Simulation summary

Crystal	Space group	experimental value	Method	Remark	Result
Pb2Zn2BiSbF2	P4mm	-	DFT (r2SCAN)	-	crystallographic density Dx 8.509 g/cm3; ⟨dNN⟩ 2.661 Å; a 4.247 Å; lattice parameter c 9.886 Å; ⟨dNN⟩ (Pb site, 4-fold coordination) 2.566 Å
Sn–Sb–Te glass (13 at.% Sn, 8 at.% Sb and 79 at.% Te)	-	-	r2SCAN+rVV10	a learned potential made the glass	mass density ρm 5.92 g/cm3
orthorhombic CsPbCl3	Pnma	density 4.24 g/cm³ (orthorhombic, 298 K)	r2SCAN+rVV10	-	crystallographic density Dx 4.29 g/cm3; ΔE vs. competing phases 10 meV atom⁻¹; cohesive energy (E_coh) 3.39 eV per atom
MgVSi2O6	C2/c	-	r2SCAN+U	-	crystallographic density Dx 3.67 g/cm3; ΔE vs. competing phases 20 meV atom⁻¹
TaRhZn	Cmcm	-	DFT (r2SCAN)	-	crystallographic density Dx 12.97 g/cm3; ΔE vs. competing phases 193 meV atom⁻¹; cohesive energy (E_coh) 5.25 eV per atom; N(EF) 0.89 per eV per atom
Zn3In2Te6	C2	-	r2SCAN+rVV10	-	crystallographic density Dx 5.70 g/cm3; ΔE vs. competing phases 10 meV atom⁻¹; cohesive energy (E_coh) 2.79 eV per atom
TaTi2Fe3Co3Si3	Imm2	-	DFT (r2SCAN)	-	crystallographic density Dx 8.278 g/cm3; ⟨dNN⟩ 2.464 Å; a 4.055 Å; b 12.16 Å; lattice parameter c 5.737 Å; avg. distance from Ti to its 8 NNs 2.477 Å
SnGe2SiS8	P-4	-	DFT (r2SCAN)	-	crystallographic density Dx 3.054 g/cm3; ⟨dNN⟩ 2.202 Å; a 5.680 Å; lattice parameter c 9.245 Å; ⟨dNN⟩ (S site, 2-fold coordination) 2.252 Å